Calculated properties

Formula, Space group, System, Method, Theoretical bandgap energy [eV]
Rh4Pt, I4/m, "(001) surface, 7.6 Å film", HSE06 hybrid DFT, 0.00